Formula & Space group & Functional & Remark & Result \\
\hline
SrIn2GeO6 & Iba2 & r²SCAN & - & magnetic moment 0.00 μB/formula unit \\
BaCuSnF6 & C2 & PBEsol+U & another spin order may be lower & net magnetic moment per f.u. 1.00 μ_B \\
Co2Ir & P-3m1 & DFT-LDA & - & total magnetic moment per formula unit 0.00 μB \\
Al3MgTe4I & R3m & r²SCAN+rVV10 & - & net magnetic moment 0.00 μB per formula unit \\
AgSbSe2 & R-3m & r²SCAN+D4 & - & total magnetic moment 0.00 μB/formula unit \\
PtTiSi & F-43m & r²SCAN & - & total magnetic moment 0.00 μB per formula unit \\
Rh2MnY2 & Immm & r²SCAN & another spin order may be lower & net magnetic moment 4.36 μB/formula unit \\
Fe21Hf2C6 & Fm-3m & GGA-PBE & another spin order may be lower & magnetic moment 37.73 μB per formula unit \\
Bi2PrO4Cl & P4/mmm & r²SCAN+rVV10 & 4f moments left out & net magnetic moment per f.u. 0.00 μ_B \\
Al4InN5 & I-4 & r²SCAN & - & total spin moment per formula unit 0.00 μB \\
NeCoF3 & P4/mbm & r²SCAN+U & - & total magnetic moment 0.00 μB per formula unit \\
Zn3Au4Ca2 & Cmce & r²SCAN & - & total magnetic moment 0.00 μB per formula unit \\